DFT results

According to r2SCAN+rVV10 with HSE06 band edges, a PtGe₂(101) contact on cubic C(100), coincidence cell 3 (remark: this method failed a lab check: a barrier's change between two metals on one substrate) has an electron barrier of 4.47 eV and a hole barrier of 0.838 eV.
According to r2SCAN+rVV10 with HSE06 band edges, a Co₂AlSi₂(11-20) contact on ZnGeP₂(110) (remark: this method failed a lab check: a barrier's change between two metals on one substrate) has an electron barrier of 1.05 eV and a hole barrier of 0.817 eV.
According to rev-vdW-DF2, gamma'-MoC has an elastic constant C33 of 482 GPa, an elastic constant C44 of 172 GPa and an elastic constant C66 of 178 GPa.
At the DFT-r2SCAN level, Cu₄Se₃Br (Pmn2₁) shows a field gradient Vzz (Br) of -2.37 ×10²¹ V/m², a field gradient's asymmetry (Br) of 0.13, a quadrupole coupling size (Br) of 17.7 MHz and a highest NQR line (Br) of 8.86 MHz.
At the r2SCAN+SOC level, Zn₂HgSbI₃ (Pm) shows an energy of formation of -0.5 eV/atom.
At the Ziman's formula (on r2SCAN's electron-phonon coupling, with PBEsol's spin-orbit correction) level, Y₂IrGe (P2₁/m) shows a rise of the phonon-limited resistivity with temperature at 300 K in r2SCAN, with any correction for spin-orbit coupling of 0.348 % per K.
According to PET-OMat-S (machine-learned potential), YNi₂Ga (P6₃/mmc) (biaxially strained by -4.5% in the (0001) plane, cell otherwise fixed) has an energy relative to the unstrained cell of 66.32 meV/atom and a mean in-plane stress, positive in tension of -15.92 GPa.
According to DFT-r2SCAN, Sc₂TaAg (P4/mmm) has a colour CIELAB (L*) of 80, a colour CIELAB (a*) of -3, a colour CIELAB (b*) of 7 and a colour CIELAB (C*) of 7.